{"formula": "CdGa₃₀P₃₀S", "sg": "R3, No. 146", "xc": "r2SCANh", "cell volume V (hexagonal axes, Z = 3) [Å³]": 3778}
{"formula": "Pu₄Cl₅F₄", "sg": "I4/m, No. 87", "xc": "r2SCAN+U", "volume of the unit cell [Å³]": 517.1, "number of formula units Z": 2}
{"formula": "SiGe", "sg": "Pmna", "xc": "PET-OMAD-S (machine-learned potential)", "unit-cell volume [Å³]": 170.1, "number of formula units Z": 4}
{"formula": "zinc-blende SnC", "xc": "PBEsol", "unit cell volume (8 atoms) [Å³]": 127.1}
{"formula": "NaCu₇O₄", "sg": "P2/m, No. 10", "xc": "MACE-MPA-0+D3(BJ) (machine-learned potential)", "unit-cell volume (Z = 1) [Å³]": 161.0}
{"formula": "NbP₂Se₇", "sg": "C2/m, No. 12", "xc": "r2SCAN+rVV10", "cell volume V (80 atoms) [Å³]": 2224}
{"formula": "antiperovskite Ti₃InN", "xc": "PBEsol", "unit cell volume (Z = 1) [Å³]": 71.40, "volume per atom [Å³]": 14.28}
{"formula": "K7Ba4Bi5", "sg": "I-4", "xc": "r2SCAN", "unit cell volume (32 atoms) [Å³]": 1501}